[r²SCAN with HSE06 band edges] Cu2TiSe3 (space group C2/m), Ti on Cu's site, site 4i at 0.04 0 0.16, in the growth that favours it most (remark: further charges may be stable): formation energy at the VBM for charge state +3 = 0.26 eV, formation energy at the VBM for charge state +2 = 0.39 eV, formation energy at the VBM for charge state +1 = 0.62 eV, formation energy at the VBM for charge state 0 = 1.41 eV
[r²SCAN with HSE06 band edges] chekhovichite (Bi₂O₁₁Te₄), Sn at the Bi position (SnBi), site 4e, (x, y, z) = (0.14, 0.12, 0.08), μ limit with the lowest defect E_form: formation energy at the VBM for charge state 0 = 2.00 eV, formation energy at the VBM for charge state -1 = 3.89 eV
[r²SCAN+rVV10 with HSE06 band edges] GeInLaS₄ (space group No. 4), missing S atom (VS), 2a position (0.41, 0.52, 0.64), optimal growth conditions for forming this defect (remark: further charges may be stable): formation energy at the VBM for charge state +1 = 0.78 eV, formation energy at the VBM for charge state 0 = 1.06 eV
[r²SCAN+rVV10 with HSE06 band edges] Cl₃NbSe (space group No. 13), missing Nb atom (VNb), in the growth environment that most promotes this defect: formation energy at the VBM for charge state -1 = 2.63 eV, formation energy at the VBM for charge state -2 = 4.24 eV, formation energy at the VBM for charge state -3 = 6.39 eV
[r²SCAN with HSE06 band edges] orthorhombic magnesium germanium nitride, C at the N position (CN), 4a position (0.1, 0.14, 0.41), optimal growth conditions for forming this defect: formation energy at the VBM for charge state +3 = 2.15 eV, formation energy at the VBM for charge state +2 = 2.67 eV, formation energy at the VBM for charge state +1 = 2.06 eV, formation energy at the VBM for charge state 0 = 2.74 eV, formation energy at the VBM for charge state -1 = 4.74 eV
[r²SCAN with HSE06 band edges] F₆PtZn (space group No. 148), S at the F position (SF), in the growth environment that most promotes this defect: formation energy at the VBM for charge state +2 = 1.48 eV, formation energy at the VBM for charge state +1 = 1.65 eV, formation energy at the VBM for charge state 0 = 3.20 eV, formation energy at the VBM for charge state -1 = 6.68 eV
[r²SCAN with HSE06 band edges] Ag2SO3 (space group P21/c), C on O's site, site 4e at 0.35 0.22 0.78, in the growth that favours it most (remark: further charges may be stable): formation energy at the VBM for charge state 0 = 3.73 eV
[r²SCAN with HSE06 band edges] rubidium tungstate (space group No. 12), Rb self-interstitial (Rbᵢ), in the growth environment that most promotes this defect (remark: further charges may be stable): formation energy at the VBM for charge state +1 = -2.90 eV, formation energy at the VBM for charge state 0 = 1.83 eV, formation energy at the VBM for charge state -1 = 8.83 eV
[r²SCAN with HSE06 band edges] GeN₆Sr₇ (space group No. 60), S at the N position (SN), position 8d, fractional coordinates 0.17, 0.09, 1.0, host decomposition products as chemical reservoirs (remark: further charges may be stable): formation energy at the VBM for charge state 0 = 1.66 eV
[r²SCAN+rVV10 with HSE06 band edges] In₂P₂Sr (space group No. 194), O at the P position (OP), in the growth environment that most promotes this defect: formation energy at the VBM for charge state -1 = 2.61 eV, formation energy at the VBM for charge state -2 = 3.61 eV, formation energy at the VBM for charge state -3 = 4.51 eV
[r²SCAN with HSE06 band edges] Cd₂O₁₇P₆ (space group No. 14), interstitial H atom (Hᵢ), in the growth environment that most promotes this defect (remark: By its imaginary polar vibration the perfect crystal would distort at 0 K, and these numbers are for the undistorted form): formation energy at the VBM for charge state +1 = -2.19 eV, formation energy at the VBM for charge state -1 = 5.76 eV
[r²SCAN with HSE06 band edges] magnesium aluminate spinel (space group No. 227), Al on the Mg site (AlMg), in the growth environment that most promotes this defect (remark: further charges may be stable): formation energy at the VBM for charge state +1 = -5.08 eV, formation energy at the VBM for charge state 0 = 2.01 eV
[r²SCAN with HSE06 band edges] triclinic bismuth niobate, O self-interstitial (Oᵢ), in the growth environment that most promotes this defect (remark: further charges may be stable): formation energy at the VBM for charge state 0 = 2.26 eV, formation energy at the VBM for charge state -2 = 4.75 eV
[r²SCAN with HSE06 band edges] MnAlSi (space group I4mm), In on Si's site, in the growth that favours it most: formation energy at the VBM for charge state 0 = 3.35 eV, formation energy at the VBM for charge state -1 = 3.36 eV
[r²SCAN with HSE06 band edges] double perovskite strontium yttrium tantalate, Y on the Sr site (YSr), in the growth environment that most promotes this defect (remark: further charges may be stable): formation energy at the VBM for charge state +1 = -3.61 eV, formation energy at the VBM for charge state 0 = 1.32 eV
[r²SCAN+rVV10 with HSE06 band edges] antifluorite Na2Se (space group Fm-3m), Br on Se's site, in the growth that favours it most: formation energy at the VBM for charge state +1 = -2.25 eV, formation energy at the VBM for charge state 0 = 0.71 eV
[r²SCAN with HSE06 band edges] Cu₂In₂S₃Te (space group No. 5), Mg at the Cu position (MgCu), in the growth environment that most promotes this defect: formation energy at the VBM for charge state +1 = -0.19 eV, formation energy at the VBM for charge state 0 = 0.84 eV
[r²SCAN with HSE06 band edges] sulvanite-type Cu3VSe4, copper-site terbium, in the growth that favours it most: formation energy at the VBM for charge state +2 = 1.33 eV, formation energy at the VBM for charge state +1 = 1.71 eV, formation energy at the VBM for charge state 0 = 2.61 eV, formation energy at the VBM for charge state -1 = 4.01 eV
[r²SCAN+rVV10 with HSE06 band edges] AsGeSe (space group No. 52), missing As atom (VAs), in the growth environment that most promotes this defect: formation energy at the VBM for charge state -3 = 7.13 eV
[r²SCAN with HSE06 band edges] cesium tetrafluoroberyllate (space group No. 14), missing F atom (VF), site 4e, (x, y, z) = (0.03, 0.66, 0.42), μ limit with the lowest defect E_form: formation energy at the VBM for charge state +1 = -5.78 eV, formation energy at the VBM for charge state 0 = 1.28 eV, formation energy at the VBM for charge state -1 = 9.63 eV
[r²SCAN+rVV10 with HSE06 band edges] Al₂Se₂Te (space group No. 109), Si at the Al position (SiAl), in the growth environment that most promotes this defect (remark: further charges may be stable): formation energy at the VBM for charge state +1 = -0.49 eV, formation energy at the VBM for charge state 0 = 1.52 eV, formation energy at the VBM for charge state -1 = 3.37 eV
[r²SCAN with HSE06 band edges] platinum(II) sulfide (space group No. 84), P at the S position (PS), in the growth environment that most promotes this defect: formation energy at the VBM for charge state 0 = 1.32 eV, formation energy at the VBM for charge state -1 = 1.38 eV
[r²SCAN with HSE06 band edges] Bi₄CaO₉ (space group No. 13), interstitial H atom (Hᵢ), equilibrated with the crystal's decomposition phases (remark: further charges may be stable): formation energy at the VBM for charge state +1 = -0.98 eV, formation energy at the VBM for charge state -1 = 1.90 eV
[r²SCAN with HSE06 band edges] Cs₃H₅Zn (space group No. 140), Mn at the Zn position (MnZn), equilibrated with the crystal's decomposition phases: formation energy at the VBM for charge state -1 = 3.70 eV, formation energy at the VBM for charge state -2 = 7.86 eV
[r²SCAN with HSE06 band edges] orthorhombic lead zirconate, Pb on the Zr site (PbZr), in the growth environment that most promotes this defect: formation energy at the VBM for charge state -1 = 3.12 eV, formation energy at the VBM for charge state -2 = 4.75 eV, formation energy at the VBM for charge state -3 = 8.71 eV, formation energy at the VBM for charge state -4 = 12.55 eV
[r²SCAN with HSE06 band edges] FHfKS₂ (space group No. 11), S self-interstitial (Sᵢ), in the growth environment that most promotes this defect: formation energy at the VBM for charge state -2 = 6.32 eV
[r²SCAN with HSE06 band edges] Ag₂HgS₄Si (space group No. 121), interstitial H atom (Hᵢ), in the growth environment that most promotes this defect (remark: further charges may be stable): formation energy at the VBM for charge state +1 = 0.25 eV, formation energy at the VBM for charge state -1 = 3.22 eV
[r²SCAN with HSE06 band edges] GeIrSe (space group No. 4), Br at the Se position (BrSe), 2a position (0.34, 0.26, 0.94), optimal growth conditions for forming this defect: formation energy at the VBM for charge state +1 = 0.85 eV, formation energy at the VBM for charge state 0 = 1.61 eV, formation energy at the VBM for charge state -1 = 2.51 eV
[r²SCAN with HSE06 band edges] LiNbO3-type magnesium titanate (space group No. 161), Mg self-interstitial (Mgᵢ), in the growth environment that most promotes this defect (remark: further charges may be stable): formation energy at the VBM for charge state +2 = -5.81 eV, formation energy at the VBM for charge state +1 = -1.80 eV
[r²SCAN with HSE06 band edges] Ba₅N₆Si₂ (space group No. 19), P at the Si position (PSi), 4a site at x = 0.19, y = 0.38, z = 0.15, in equilibrium with the competing phases the host would decompose into (remark: further charges may be stable): formation energy at the VBM for charge state +1 = -1.30 eV, formation energy at the VBM for charge state -1 = 4.02 eV
[r²SCAN with HSE06 band edges] 10H-zinc sulfide, S self-interstitial (Sᵢ), in the growth environment that most promotes this defect: formation energy at the VBM for charge state +1 = 1.44 eV, formation energy at the VBM for charge state 0 = 2.13 eV, formation energy at the VBM for charge state -1 = 5.76 eV, formation energy at the VBM for charge state -2 = 8.62 eV
[r²SCAN with HSE06 band edges] Bi₂GeO₅ (space group No. 36), missing O atom (VO), 8b site (0.25, 0.01, 0.72), under growth conditions most favorable to the defect (remark: further charges may be stable): formation energy at the VBM for charge state +2 = -3.51 eV, formation energy at the VBM for charge state +1 = -0.73 eV, formation energy at the VBM for charge state 0 = 1.71 eV